Task: estimate the r2SCAN meta-GGA result for Ti7V6 (space group No. 166).
Answer: EFG V_zz (V) -3.79 ×10²¹ V/m², asymmetry parameter of the electric field gradient at V 0.79, absolute value of the nuclear quadrupole coupling constant of vanadium 4.77 MHz and highest NQR transition frequency for V 0.954 MHz